Simulation summary

| crystal | symmetry | system | theory | remark | result |
|---|---|---|---|---|---|
| Hf₃CN(131) surface | No. 12 | - | DFT-r2SCAN | - | work function Φ 3.36 eV |
| CCl2F3I | Cmce | -2.4% uniaxial strain along [001] | HSE06+D3(BJ) | - | calculated lowest direct band-gap energy E_dir 3.434 eV; directional harmonic mean hole mass ⟨1/m_h*⟩⁻¹ 1.385 m_0 |
| LaRuZn₁₁ | No. 12 | - | DFT-r2SCAN | metallic, and in good metals electrons carry most of the heat | ratio of bulk modulus to shear modulus 2.06; longitudinal sound velocity 4.51 km s⁻¹; S-wave velocity V_S 2.45 km s⁻¹; average sound velocity 2.73 km s⁻¹; Debye temperature 324 K; minimum lattice thermal conductivity 0.83 W m-1 K-1 |
| non-crystalline B₀.₇₀₈N₀.₂₉₂:H (28 at.% H, 2.017 g/cc) | - | - | r2SCAN+rVV10 | a learned potential made the glass | harmonic specific heat at 500 K 1.72 J/(g K); harmonic specific heat at 600 K 1.93 J/(g K) |